Compound; Space group; Functional; Result
MgZr2B4C; R-3m; DFT (r2SCAN); volume of the unit cell (hexagonal axes, Z = 3) 260.6 Å³
BaAl2PtSi; I4mm; optB86b-vdW; "unit cell volume 209.1 Å³; number of formula units Z 2"
CsLiWO4; I-4; DFT (r2SCAN); volume of the unit cell (14 atoms) 288.5 Å³
monoclinic KClO3; -; optB88-vdW; "volume of the conventional unit cell 168.7 Å³; number of atoms in the cell 10"
ordered Sc0.5Al0.5N; Pna21; DFT (PBE); "volume of the conventional unit cell 197.6 Å³; number of atoms in the cell 16"
Na2ThSb2; P-3m1; DFT (PBEsol); unit cell volume (Z = 1) 154.4 Å³
ZnB2S4; P21; DFT (r2SCAN); "volume of the conventional unit cell 222.3 Å³; number of atoms in the cell 14"
YCuOBr2; P4/nmm; DFT (r2SCAN); "unit cell volume 219.4 Å³; number of formula units Z 2"
BaPd5As3; Cmcm; DFT (r2SCAN); conventional cell volume (36 atoms) 683.3 Å³
MgHg; Pm-3m; DFT (LDA); cell volume V (2 atoms) 39.12 Å³
RuLiZn2; Fm-3m; DFT (PBEsol); unit-cell volume (16 atoms) 208.2 Å³
ordered LaTa0.5Nb1.5Ir2; C222; DFT (r2SCAN); "unit-cell volume (20 atoms) 425.3 Å³; volume per atom 21.27 Å³"
HfRhCuSi2; I-4m2; BEEF-vdW; "unit cell volume 148.3 Å³; number of atoms in the cell 10"
Pd5PbSb; P4/mmm; BEEF-vdW; volume of the conventional unit cell (Z = 1) 131.8 Å³
Zn2SeTe; R-3m; MACE-MPA-0 (machine-learned potential); "volume of the conventional unit cell (hexagonal axes) 257.7 Å³; number of formula units Z 3"
InPS2Se2; C2; PET-OMAD-S+D3(BJ) (machine-learned potential); "volume of the unit cell 283.1 Å³; number of formula units Z 2"